We ran DFT (r2SCAN) on Sc3NiSi3 (space group C2/m, #12) and found that its S_vib at 50 K is 7.0 J/(mol K), its S_vib at 100 K is 37.8 J/(mol K), its S_vib at 200 K is 111.3 J/(mol K), its S_vib at 298 K is 169.4 J/(mol K), its S_vib at 600 K is 283.5 J/(mol K) and its S_vib at 1000 K is 371.0 J/(mol K).
When Al2SnO4 (space group Ama2, #40) is calculated with DFT (r2SCAN), the S_vib at 50 K is 10.5 J/(mol K), the S_vib at 100 K is 35.0 J/(mol K), the S_vib at 200 K is 84.7 J/(mol K), the S_vib at 298 K is 127.4 J/(mol K), the S_vib at 600 K is 226.8 J/(mol K) and the S_vib at 1000 K is 310.1 J/(mol K).
We ran r2SCAN+rVV10 on Li3(TeO3)(OH) (space group P21/m, #11) and found that its S_vib at 50 K is 11.7 J/(mol K), its S_vib at 100 K is 37.8 J/(mol K), its S_vib at 200 K is 97.2 J/(mol K), its S_vib at 298 K is 153.0 J/(mol K), its S_vib at 600 K is 279.0 J/(mol K) and its S_vib at 1000 K is 383.4 J/(mol K).
When NaBa3SbO6 (space group R-3c, #167) is calculated with DFT (r2SCAN), the S_vib at 50 K is 25 J/(mol K), the S_vib at 100 K is 86 J/(mol K), the S_vib at 200 K is 197 J/(mol K), the S_vib at 298 K is 284 J/(mol K), the S_vib at 600 K is 459 J/(mol K) and the S_vib at 1000 K is 595 J/(mol K).
When CuFeF6 (space group R-3) is calculated with r2SCAN+U, the S_vib at 50 K is 8.8 J/(mol K), the S_vib at 100 K is 40.0 J/(mol K), the S_vib at 200 K is 112.0 J/(mol K), the S_vib at 298 K is 172.8 J/(mol K), the S_vib at 600 K is 297.6 J/(mol K) and the S_vib at 1000 K is 396.0 J/(mol K).
When Mg3HgSe4 (space group P-43m) is calculated with r2SCAN+rVV10, the S_vib at 50 K is 51.2 J/(mol K), the S_vib at 100 K is 117.6 J/(mol K), the S_vib at 200 K is 221.6 J/(mol K), the S_vib at 298 K is 293.6 J/(mol K), the S_vib at 600 K is 427.2 J/(mol K) and the S_vib at 1000 K is 528.0 J/(mol K).
We ran r2SCAN+rVV10 on MgHgCd2S4 (space group I-42m, #121) and found that its S_vib at 50 K is 54.4 J/(mol K), its S_vib at 100 K is 115.2 J/(mol K), its S_vib at 200 K is 213.6 J/(mol K), its S_vib at 298 K is 283.2 J/(mol K), its S_vib at 600 K is 416.0 J/(mol K) and its S_vib at 1000 K is 516.8 J/(mol K).
When Ca2Sc2Si2O (space group I4/mmm, #139) is calculated with DFT (r2SCAN), the S_vib at 50 K is 8.4 J/(mol K), the S_vib at 100 K is 43.4 J/(mol K), the S_vib at 200 K is 121.1 J/(mol K), the S_vib at 298 K is 179.9 J/(mol K), the S_vib at 600 K is 294.0 J/(mol K) and the S_vib at 1000 K is 381.5 J/(mol K).